At the HSEsol level, Cs16SrHg7I8Br24 [Cm] shows a unit cell volume (112 atoms) of 4851 Å³.
According to GGA-PBEsol, Ni2La3N3Sb2 [I4/mmm] has a unit cell volume of 355.8 Å³, a number of atoms in the cell of 20 and a volume per atom of 17.79 Å³.
According to r²SCAN+rVV10, Au3Na3As2 [R-3m] has a unit cell volume (hexagonal axes) of 537.8 Å³ and a number of formula units Z of 3.
At the PET-OMat-S+D3(BJ) (machine-learned potential) level, Pb3CaI8 [P-3m1] shows a unit cell volume (Z = 1) of 494.9 Å³.
At the r²SCAN level, Hf3SiO8 [Immm] shows a unit cell volume of 268.6 Å³, a number of atoms in the cell of 24 and a volume per atom of 11.19 Å³.
At the MACE-MPA-0 (machine-learned potential) level, PbHfSrBaO6 [F-43m] shows a unit cell volume of 608.9 Å³, a number of formula units Z of 4 and a volume per atom of 15.22 Å³.
At the HISS level, Pb2SeTe [P3m1] shows a unit cell volume of 159.0 Å³ and a number of atoms in the cell of 4.
According to r²SCAN, TiAl3K2Cs3F18 [Cm] has a unit cell volume (54 atoms) of 1045 Å³.
At the PET-MAD-S 1.6 (machine-learned potential) level, 4H-Ge [P63/mmc] shows a unit cell volume of 184.2 Å³ and a number of atoms in the cell of 8.
At the r²SCAN+rVV10 level, WNb2TaTe8 [Imm2] shows a unit cell volume of 648.7 Å³ and a number of formula units Z of 2.
At the r²SCAN level, Cu3La4O4Se4 [I-42m] shows a unit cell volume (Z = 2) of 573.6 Å³.
At the PET-OMAD-S (machine-learned potential) level, HgRbCsTe [F-43m] shows a unit cell volume (16 atoms) of 644.0 Å³.
At the r²SCAN level, In4GaBP3As3 [Cm] shows a unit cell volume (24 atoms) of 559.2 Å³.
At the r²SCAN+SOC level, Cu2TaTi [P-6m2] shows a unit cell volume (4 atoms) of 59.11 Å³ and a volume per atom of 14.78 Å³.
At the r²SCAN+D3(BJ) level, LuLa3O6 [P3m1] shows a unit cell volume (Z = 1) of 153.4 Å³ and a volume per atom of 15.34 Å³.
At the r²SCAN level, Ti3Se4 [P63/m] shows a unit cell volume (Z = 2) of 305.3 Å³ and a volume per atom of 21.81 Å³.
According to r²SCAN, WVScO7 [P21/c] has a unit cell volume of 1018 Å³ and a number of atoms in the cell of 80.
At the r²SCAN level, SnCSi [Imm2] shows a unit cell volume of 205.7 Å³, a number of formula units Z of 4 and a volume per atom of 17.14 Å³.
At the MACE-MPA-0 (machine-learned potential) level, Hf8B5C3 [I4/mmm] shows a unit cell volume (32 atoms) of 437.8 Å³.
According to r²SCAN, Cu4KTe4Se [Immm] has a unit cell volume (40 atoms) of 1076 Å³ and a volume per atom of 26.90 Å³.
At the r²SCAN+D3(BJ) level, K3Li3Bi2 [P-6m2] shows a unit cell volume (8 atoms) of 266.1 Å³ and a volume per atom of 33.27 Å³.
At the LDA+U level, SnV4N2Se [P-6m2] (remark: doubtful) shows a unit cell volume (Z = 1) of 100.5 Å³.
According to PET-OMAD-S (machine-learned potential), Hg5CdS3Te3 [P3m1] has a unit cell volume of 357.3 Å³, a number of formula units Z of 1 and a volume per atom of 29.78 Å³.
According to r²SCAN+U, VP3O9 [P212121] has a unit cell volume (52 atoms) of 613.1 Å³.
At the DFT-LDA level, scheelite-type MoSrO4 [I41/a] shows a unit cell volume of 332.9 Å³ and a number of formula units Z of 4.
According to r²SCAN, HgMgLi2 [F-43m] has a unit cell volume of 292.0 Å³ and a number of formula units Z of 4.
According to HSE, NaCl-type SrO has a unit cell volume (Z = 4) of 137.9 Å³ and a volume per atom of 17.23 Å³.
At the PET-OMat-S (machine-learned potential) level, C15 Pd2Sr shows a unit cell volume of 499.8 Å³ and a number of atoms in the cell of 24.
According to r²SCAN, Zn8RhY3 [R3m] has a unit cell volume (hexagonal axes) of 626.4 Å³, a number of formula units Z of 3 and a volume per atom of 17.40 Å³.
According to SevenNet-0 (machine-learned potential), FeCo [Pm-3m] has a unit cell volume (2 atoms) of 23.05 Å³.
At the HISS level, BaSrAg2PAs [Imm2] shows a unit cell volume of 614.5 Å³ and a number of atoms in the cell of 24.
At the PET-OMat-S (machine-learned potential) level, AlInPt [F-43m] shows a unit cell volume (12 atoms) of 241.4 Å³.